Computed values

compound & space group & system & theory & remark & result \\
\hline
amorphous Sc2O3 on GaN & - & - & dielectric-dependent PBE0 & a learned potential made the glass & calculated insulator band gap 5.78 eV \\
YSF & C2/m, #12 & - & HSE06+BSE & - & binding energy E$_{b}$ of the lowest-energy direct exciton 0.537 eV; n$_{BSE}$(589 nm) 2.224 \\
Li$_{3}$Mo(PO$_{4}$)$_{2}$ & C2/m, #12 & - & hybrid DFT (HSE06) & - & highest Mo on-site moment magnitude within atom-centered spheres 1.79 Bohr magnetons \\
C & Fd-3m & S on C's site next to Si on C's site & hybrid DFT (HSE06) & shallow levels aren't counted & most positive stable charge state 2 e; most negative stable charge state -1 e \\
K$_{2}$Se$_{3}$ & Cmc2$_{1}$, #36 & - & r²SCAN and r²SCAN+rVV10 & - & largest component of the Pockels tensor 40.9 pm/V; maximum electro-optic figure of merit n³r 722 pm/V; maximum electro-optic figure of merit n³r/ε (ε along the field) 74.3 pm/V \\
AuSb & Cm, #8 & - & DFT (r2SCAN) & - & cell volume per atom 23.5 Å³ per atom \\
NaBa3PaO6 & R-3c & - & DFT (r2SCAN) & - & cell volume per atom 18.3 Å³ per atom \\
SnSe$_{3}$ & P2$_{1}$/m, #11 & - & HSE06 + SOC & - & relaxation-time-normalized electrical conductivity of the undoped crystal at 300 K 40 ×10¹⁸ per Ω m s; relaxation-time-normalized electrical conductivity of the undoped crystal at 600 K 44 ×10¹⁸ per Ω m s; relaxation-time-normalized electrical conductivity of the undoped crystal at 900 K 51 ×10¹⁸ per Ω m s \\
HfCuIn$_{2}$ & P4/mmm, #123 & - & DFT (r2SCAN) & - & product of resistivity and electron mean free path along the least favourable axis 17.1 ×10⁻¹⁶ Ω m² \\
RbBaRhF$_{6}$ & F$\bar{4}$3m, #216 & - & DFT (r2SCAN) & - & cell volume per atom 15.6 Å³ per atom \\
AgCuSb$_{2}$Se$_{4}$ & C2, #5 & - & r²SCAN+rVV10 & without LO-TO splitting & ω$_{max}$(Γ) 191 cm^-1 \\
Pd4Cu5Si & P-1 & - & DFT (r2SCAN) & - & absorption cross section per particle volume (C$_{abs}$/V) for a small sphere immersed in water, 400 to 700 nm 20 μm²/μm³; absorption cross section per particle volume (C$_{abs}$/V) for a small sphere immersed in water, 700 to 1350 nm 4.5 μm²/μm³ \\
K$_{4}$I$_{2}$O$_{9}$ & P6$_{3}$/mmc, #194 & - & DFT (r2SCAN) & - & ⟨q$_{Bader}$⟩(K) 0.89 e; ⟨q$_{Bader}$⟩(I) 3.51 e; ⟨q$_{Bader}$⟩(O) -1.18 e \\
Cu$_{2}$InGaTe$_{4}$ & I$\bar{4}$, #82 & - & r²SCAN+rVV10 & - & electric field gradient V$_{zz}$ at In -0.43 ×10²¹ V/m²; EFG asymmetry parameter η at the In site 0.00; magnitude of the In quadrupole coupling constant 8.04 MHz; highest-frequency In NQR line 1.34 MHz; electric field gradient V$_{zz}$ at Ga 0.49 ×10²¹ V/m²; EFG asymmetry parameter η at the Ga site 0.00 \\
PtOF$_{2}$ & Pca2$_{1}$, #29 & $\mathrm{O_{F}}$, site at 0.16 0.73 0.17, multiplicity 4, Wyckoff letter a & hybrid DFT (HSE06) & - & trap level E$_{t}$ − E$_{v}$ (0/−1) 1.82 eV; trap depth E$_{c}$ − E$_{t}$ (0/−1) 0.59 eV \\
Cu2MgSiTe3S & Cm & at 300 K & r²SCAN+rVV10 & - & median free path of the heat carriers 110 nm; median heat-carrier speed 2.0 km s⁻¹; median relaxation time of heat-carrying phonons 48 ps \\
Ca$_{6}$Ag$_{5}$Ga & Cmmm, #65 & - & DFT (r2SCAN) & - & Ca-3d N(E$_{F}$) per eV per Ca atom 0.60; Ag-4d N(E$_{F}$) per eV per Ag atom 0.034; Ga-4s N(E$_{F}$) per eV per Ga atom 0.022; Ga-4p N(E$_{F}$) per eV per Ga atom 1.06 \\
Ba$_{2}$Ga$_{3}$Si & Fmmm, #69 & - & DFT (r2SCAN) & - & electric field gradient V$_{zz}$ at Si -1.13 ×10²¹ V/m²; EFG asymmetry parameter η at the Si site 0.27 \\
ScCoSn & P-62m & 119Sn Mössbauer spectrum & DFT (r2SCAN) & - & Sn isomer shift relative to CaSnO$_{3}$ or SnO$_{2}$ 1.64 mm/s \\
pyrochlore Sm$_{2}$Sn$_{2}$O$_{7}$ & - & - & hybrid DFT (HSE06) & 4f moments left out & net magnetization 0.00 μ_B/atom \\
Ti$_{2}$NiAu & P4mm, #99 & - & DFT (r2SCAN) & - & shear modulus 63.9 GPa; modulus of elasticity 169 GPa; Poisson's ratio (μ) 0.32; crystal density 9.66 g/cm^3; bulk modulus B 157 GPa; universal elastic anisotropy (A$_{U}$) 0.80 \\
BaMgHF3 & Cmcm & - & DFT (r2SCAN) & - & conduction-band effective mass 1.10 m₀ \\
V$_{2}$MoO$_{8}$(010) [Cmm2]/Sn$_{2}$S$_{3}$(101) [Pnma] junction & - & - & r²SCAN+rVV10 & - & ideal work of separation (W$_{sep}$) 0.62 J m⁻²; smallest cross-interface atomic separation 2.08 Å; dipole potential step across the interface 1.57 eV \\
Y$_{3}$Ge$_{4}$(001) [Cmcm] on Nb$_{2}$O$_{5}$(100) [C2/c] & - & - & r²SCAN+rVV10 with HSE06 band edges & this method failed a lab check: a barrier's change between two metals on one substrate & electron injection barrier 0.245 eV; hole injection barrier 3.86 eV \\